TiNbMn4SnSb [P4/mmm]
functional: DFT-r2SCAN
bulk modulus: 106 GPa

Ti<sub>6</sub>CBi<sub>2</sub> [I4/mmm], (101) slab, slab thickness = 9.7 Å
functional: DFT-PBEsol
near-Fermi-level density of states (DOS, window half-width ≈ 0.2 eV): 1.239 states/eV per atom

La9AlSn2 [P4/mmm]
functional: DFT-r2SCAN
aluminum electric field gradient (V<sub>zz</sub>): -0.32 ×10²¹ V/m²
(V<sub>xx</sub> − V<sub>yy</sub>)/V<sub>zz</sub> at the Al site: 0.00
absolute value of the nuclear quadrupole coupling constant of aluminum: 1.15 MHz
highest nuclear quadrupole resonance frequency of aluminum: 0.344 MHz
tin electric field gradient (V<sub>zz</sub>): 0.93 ×10²¹ V/m²
(V<sub>xx</sub> − V<sub>yy</sub>)/V<sub>zz</sub> at the Sn site: 0.00

SrLaTiO4 [Aem2]
functional: r2SCAN+U
formation energy relative to the convex hull: 18 meV atom⁻¹
volumetric mass density: 5.72 g/cm³

RbAuH<sub>4</sub> [C2/c]
functional: r2SCAN shifted to the HSE06 gap
direct absorption edge (α = 1 μm⁻¹): 4.97 eV
theoretical absorption onset energy minus bandgap: 0.40 eV
direct absorption edge (α = 10 μm⁻¹): 5.08 eV
α at 589 nm (direct transitions only): 0.00 per μm
photovoltaic efficiency limit of a 0.5 μm film from direct optical transitions: 0.0 %

Fe<sub>2</sub>VGa [P4/mmm]
functional: DFT-r2SCAN
unscreened Drude plasma energy: 1.99 eV
lowest plasmon energy ħω_pl: 17.40 eV
absorptance averaged over the solar spectrum in the opaque limit: 41 %
VLT (10 nm film): 15 %
average imaginary part of the interband relative permittivity (800–2500 nm): 41

Ca<sub>2</sub>Ge<sub>3</sub>O<sub>8</sub> [C2/m], Al atom occupying a Ge lattice site, site multiplicity 4, Wyckoff letter h, frac. coords 0 0.26 0.5
functional: DFT-HSE06
remark: further charges may be stable
(0/1-) thermodynamic transition level above the valence band edge: 1.04 eV
(0/1-) thermodynamic transition level below the conduction band edge: 4.02 eV

La<sub>5</sub>RuTe<sub>2</sub> [Pbam]
functional: r2SCAN+rVV10
mean Bader charge on lanthanum atoms: 1.02 e
mean Bader charge on ruthenium atoms: -2.09 e
mean Bader charge on tellurium atoms: -1.51 e

tetragonal Li₃US₄ [I4/mmm]
functional: r2SCAN shifted to the HSE06 gap
theoretical absorption onset energy minus bandgap: 0.38 eV
direct absorption edge (α = 10 μm⁻¹): 2.89 eV
α at 589 nm (direct transitions only): 0.00 per μm
photovoltaic efficiency limit of a 0.5 μm film from direct optical transitions: 10.7 %

Al<sub>2</sub>SbTe [P-3m1], neutral Te vacancy defect, in the tellurium-rich limit
functional: r2SCAN+rVV10
ΔE<sub>f</sub>: 3.76 eV

Ba7MgMn4Fe4O24 [Cm], neutral O vacancy, O-rich
functional: DFT-r2SCAN
ΔE<sub>f</sub>: 0.48 eV

LiNbO3-type zinc metastannate
functional: DFT-r2SCAN
1D RMS atomic displacement (O, 0 K): 5.4 pm
1D RMS atomic displacement (O, 300 K): 7.5 pm
1D RMS atomic displacement (Zn, 0 K): 4.2 pm
1D RMS atomic displacement (Zn, 300 K): 8.0 pm
1D RMS atomic displacement (Sn, 0 K): 2.9 pm
1D RMS atomic displacement (Sn, 300 K): 5.5 pm

La<sub>3</sub>Se<sub>5</sub> [P6<sub>3</sub>/mcm]
functional: r2SCAN+rVV10
ε″ (interband, 3 eV): 5.8
ε″ (interband, 5 eV): 11

K<sub>2</sub>AgI<sub>2</sub>Br [Immm], using the K<sub>2</sub>NaI<sub>2</sub>Br cell parameters
functional: HSE12
theoretical electronic band gap: 3.61 eV

CaAgAu<sub>2</sub>Zn<sub>4</sub> [R-3m]
functional: DFT-r2SCAN
DOS at E<sub>F</sub> with SOC: 0.31 per eV per atom

Lu<sub>2</sub>Ru<sub>1.25</sub>Ti<sub>0.75</sub>O<sub>7</sub> [Fd-3m], disordered solid solution
functional: DFT-r2SCAN
formation energy: -2.85 eV/atom